Computed values

orthorhombic Zr2CaTeO8 [Cmmm, orthorhombic], Li substitutional on Ca (Li_Ca) / r2SCAN with HSE06 band edges / no. of unpaired electrons for defect charge +1 0.00 / no. of unpaired electrons for defect charge 0 1 / no. of unpaired electrons for defect charge -1 0.00
tetragonal VBO4(100) [I-4, tetragonal] / r2SCAN+rVV10 / surface ionisation energy I at the semilocal level 9.19 eV / surface electron affinity χ from a semilocal functional 5.85 eV
orthorhombic VAg3S2Se2 [Cmm2, orthorhombic] / SevenNet-0 (machine-learned potential) (remark: without LO-TO splitting) / highest-frequency Γ mode without LO–TO splitting 387 cm-1
cubic Al3Nb3N [Fd-3m, cubic] / r²SCAN / volume 14.3 Å^3/atom
tetragonal PdHf2Ge2 [P4/mbm, tetragonal], As substitutional on Ge (As_Ge), 1 in 12 / r²SCAN / ΔE_sub 0.06 eV
monoclinic Pd3Sr2O8 [C2/m, monoclinic] / HSE / calculated minimum direct energy gap 2.67 eV / bandgap calculated with spin–orbit coupling (SOC) 2.60 eV
monoclinic PtAgTe4 [C2/m, monoclinic] / r2SCAN+rVV10 / electron occupation of the 4d subshell per silver atom 9.7 / centre of gravity of the occupied Ag 4d states with respect to the Fermi energy -5.01 eV / electron occupation of the 5d subshell per platinum atom 8.8 / centre of gravity of the occupied Pt 5d states with respect to the Fermi energy -4.11 eV / electron occupation of the 5s subshell per tellurium atom 1.9 / centre of gravity of the occupied Te 5s states with respect to the Fermi energy -11.69 eV
monoclinic Ag7Cu2 [C2/m, monoclinic] / r²SCAN / interband contribution to ε2 at 0.5 eV 24 / interband contribution to ε2 at 0.75 eV 8.2 / interband contribution to ε2 at 1 eV 3.2 / interband contribution to ε2 at 1.25 eV 1.6 / interband contribution to ε2 at 1.5 eV 0.92 / interband contribution to ε2 at 2 eV 1.2